W₂Cr₃Fe in R3̄m
functional: r2SCAN
ΔE_hull: 228 meV per atom
energy of cohesion: 4.95 eV per atom
DOS at the Fermi level: 0.92 per eV per atom
unrenormalized Sommerfeld coefficient γ0: 12.96 mJ/(mol K²)
crystallographic density Dx: 12.49 g/cm³
formation energy per atom including spin-orbit coupling: 0.233 eV per atom

LaMg₃Ni in P2₁/m
functional: r²SCAN+DMFT at 600 K with a fixed double counting
relative DMFT spectral weight of the magnetic ions at the poorer gap edge (taken as 0 for no gap or a gap set by a wide band): 0.00 %
electronic heat capacity coefficient by DMFT: 6.10 mJ/(mol K²)

RhAgCu₅Al in Pmm2, [010]–[001] shear strain: +2.25%
functional: PBEsol+DMFT
Sommerfeld coefficient: 7.848 mJ/(mol K²)

V4Ga5Al in P4/m
functional: r2SCAN
ΔE_hull: 64 meV per atom
energy of cohesion: 3.89 eV per atom
DOS at the Fermi level: 0.47 per eV per atom
unrenormalized Sommerfeld coefficient γ0: 11.1 mJ/(mol K²)
crystallographic density Dx: 6.70 g/cm³

trigonal BaSi2 in P-3m1, at 1 GPa
functional: PET-OMAD-S (machine-learned potential)
entropy (298.15 K): 95.52 J/(mol K)

CuAuIn2Te4 in I-42m
functional: r²SCAN+rVV10
ΔE_hull: 25 meV per atom
energy of cohesion: 3.19 eV per atom
DOS at the Fermi level: 0.002 per eV per atom
unrenormalized Sommerfeld coefficient γ0: 0.048 mJ/(mol K²)
crystallographic density Dx: 6.65 g/cm³
formation energy per atom including spin-orbit coupling: -0.277 eV per atom

Sc2Fe3Al9 in C2/c
functional: r2SCAN
ΔE_hull: 59 meV per atom
energy of cohesion: 4.24 eV per atom
DOS at the Fermi level: 0.46 per eV per atom
unrenormalized Sommerfeld coefficient γ0: 15.1 mJ/(mol K²)
crystallographic density Dx: 3.89 g/cm³

CaCoRuGe2 in I-4m2
functional: PBEsol+DMFT
Sommerfeld coefficient: 8.305 mJ/(mol K²)

Ca6HfO8 in Fm-3m
functional: r²SCAN, quasi-harmonic to first order, at constant pressure, with the electrons' part, if any
Cp(300 K) from r2SCAN: 314 J/(mol K)

NbCuP₂ in Pnma
functional: r2SCAN
ΔE_hull: 91 meV per atom
energy of cohesion: 4.81 eV per atom
DOS at the Fermi level: 0.36 per eV per atom
unrenormalized Sommerfeld coefficient γ0: 3.36 mJ/(mol K²)
crystallographic density Dx: 6.26 g/cm³

Cu2FeGeS4 in I-42m
functional: r2SCAN
CV at 50 K: 48.0 J/(mol K)
CV at 100 K: 102.4 J/(mol K)
CV at 200 K: 160.0 J/(mol K)
CV at 298 K: 179.2 J/(mol K)
CV at 600 K: 194.4 J/(mol K)
CV at 1000 K: 197.6 J/(mol K)

Mg6BiSb in Amm2
functional: r²SCAN+rVV10
ΔE_hull: 159 meV per atom
energy of cohesion: 2.12 eV per atom
DOS at the Fermi level: 0.49 per eV per atom
unrenormalized Sommerfeld coefficient γ0: 9.20 mJ/(mol K²)
crystallographic density Dx: 4.02 g/cm³
formation energy per atom including spin-orbit coupling: -0.083 eV per atom

TaNi₃ in Pmmn
functional: r2SCAN
CV at 50 K: 19.2 J/(mol K)
CV at 100 K: 56.4 J/(mol K)
CV at 200 K: 85.2 J/(mol K)
CV at 298 K: 92.8 J/(mol K)
CV at 600 K: 98.0 J/(mol K)
CV at 1000 K: 99.2 J/(mol K)

LaGaN2 in Pna21
functional: a learned potential, harmonic, on a structure that the potential relaxed and DFT didn't
MLIP ratio of the top to the bottom of the first phonon gap (1 if gapless): 1.09
ZPE (MLIP): 59.6 meV per atom
vibrational entropy at 298 K from a machine-learning potential: 92.8 J/(mol K)

Mg2CuIn3 in Cmcm
functional: r2SCAN
ΔE_hull: 71 meV per atom
energy of cohesion: 2.47 eV per atom
DOS at the Fermi level: 0.32 per eV per atom
unrenormalized Sommerfeld coefficient γ0: 4.56 mJ/(mol K²)
crystallographic density Dx: 5.94 g/cm³

K₂Hf₃OF₁₂ in R3̄m
functional: r2SCAN
S_vib(50 K): 36 J/(mol K)
S_vib(100 K): 121 J/(mol K)
S_vib(200 K): 295 J/(mol K)
S_vib(298 K): 434 J/(mol K)
S_vib(600 K): 718 J/(mol K)
S_vib(1000 K): 941 J/(mol K)